monoclinic Ta3TiCu6Ga2 [Cm] was studied in r2SCAN, where its unit-cell volume (Z = 2) equals 342.0 Å³.
orthorhombic ZnSeO3 [Pnma] was studied in PBE, where its unit-cell volume equals 241.0 Å³ and its number of formula units Z equals 4.
clausthalite (PbSe) was studied in r2SCAN, where its unit-cell volume equals 235.9 Å³, its number of atoms in the cell equals 8 and its volume per atom equals 29.48 Å³.
C22H15I2O6P [P1] was studied in SevenNet-0+D3(BJ) (machine-learned potential), where its unit-cell volume equals 531.9 Å³ and its number of formula units Z equals 1.
Within HSE06, monoclinic LaYMn2CSi2 [Cm] is found to have a unit-cell volume (Z = 2) of 235.5 Å³ and a volume per atom of 16.82 Å³.
Within PBEsol, orthorhombic Ir2PtAl3 [Cmmm] is found to have a unit-cell volume (12 atoms) of 164.5 Å³ and a volume per atom of 13.71 Å³.
Within r2SCAN, hexagonal K3YSi2O7 [P6_3/mmc] is found to have a unit-cell volume (Z = 2) of 407.2 Å³ and a volume per atom of 15.66 Å³.
Within r2SCAN, hexagonal Nb15Si4N21 [P-6m2] is found to have a unit-cell volume of 432.0 Å³ and a number of formula units Z of 1.
rhombohedral CuNi2GeO6 [R3] was studied in PBEsol (remark: doubtful), where its unit-cell volume (hexagonal axes, Z = 3) equals 277.6 Å³ and its volume per atom equals 9.254 Å³.
Within r²SCAN+rVV10, triclinic C28H16Br4N4 [P-1] is found to have a unit-cell volume (52 atoms) of 601.6 Å³.
tetragonal CsKTaBr4I2 [I-4m2] was studied in TM, where its unit-cell volume equals 628.2 Å³, its number of formula units Z equals 2 and its volume per atom equals 34.90 Å³.
Within HSE06, chalcopyrite CdGeP2 [I-42d] is found to have a unit-cell volume (16 atoms) of 359.9 Å³.
Within PET-OMAD-S (machine-learned potential), tetragonal NaCsClI [P4/mmm] is found to have a unit-cell volume of 169.8 Å³ and a number of formula units Z of 1.
Within optB88-vdW, hexagonal ZrN [P6_3/mmc] is found to have a unit-cell volume of 49.08 Å³ and a number of atoms in the cell of 4.
Within SCAN, kotulskite (PdTe) is found to have a unit-cell volume of 84.27 Å³ and a number of atoms in the cell of 4.
orthorhombic SrPdCu2Si [Imm2] was studied in r2SCAN, where its unit-cell volume equals 180.0 Å³ and its number of formula units Z equals 2.
Within PET-OMat-S (machine-learned potential), tetragonal LaNi2In2B [P4/mmm] is found to have a unit-cell volume of 106.5 Å³ and a number of formula units Z of 1.
Within PET-OMat-S (machine-learned potential), Zr2Ni2Sn [P42/mnm] is found to have a unit-cell volume of 344.6 Å³, a number of formula units Z of 4 and a volume per atom of 17.23 Å³.
Lu2IrCo [P4/mmm] was studied in PBEsol, where its unit-cell volume (Z = 1) equals 70.15 Å³ and its volume per atom equals 17.54 Å³.
Within HSE06, Lu2HfIr3Co3In3 [Imm2] (remark: not the ground state) is found to have a unit-cell volume (Z = 2) of 414.6 Å³.
hexagonal InGaYP3 [P6_3mc] was studied in r2SCAN, where its unit-cell volume equals 308.7 Å³ and its number of atoms in the cell equals 12.
monoclinic Nb2V2C3 [C2/m] was studied in MACE-MPA-0 (machine-learned potential), where its unit-cell volume equals 160.1 Å³ and its number of atoms in the cell equals 14.
Within PBEsol, tetragonal GeTiO3 [P4mm] is found to have a unit-cell volume (5 atoms) of 61.76 Å³.
monoclinic SrAgBiSe3 [P2_1/m] was studied in PBEsol, where its unit-cell volume equals 317.8 Å³ and its number of formula units Z equals 2.
Within r2SCAN, hexagonal KTiW3Si8N16 [P6_3/mmc] is found to have a unit-cell volume of 703.0 Å³ and a number of formula units Z of 2.
Within Tersoff (force field), monoclinic GeSi3 [Cc] is found to have a unit-cell volume of 303.3 Å³ and a number of formula units Z of 4.
Within LDA, chalcopyrite ZnGeAs2 [I-42d] is found to have a unit-cell volume of 354.0 Å³ and a number of formula units Z of 4.
Within r2SCAN, monoclinic HfTi2NbSi8 [Pm] is found to have a unit-cell volume of 178.4 Å³ and a number of formula units Z of 1.
orthorhombic Pb3SnS4 [Pmm2] was studied in PET-OMAD-S (machine-learned potential), where its unit-cell volume equals 202.4 Å³ and its number of atoms in the cell equals 8.
Within HSE06, TaNb2Au6 [R-3m] is found to have a unit-cell volume (hexagonal axes) of 461.2 Å³, a number of atoms in the cell of 27 and a volume per atom of 17.08 Å³.
Within r2SCAN, tetragonal Li2Au4S3 [I-42m] is found to have a unit-cell volume of 366.7 Å³ and a number of formula units Z of 2.
Ba3Lu4O9 [R32] was studied in HSE06, where its unit-cell volume (hexagonal axes) equals 785.1 Å³ and its number of formula units Z equals 3.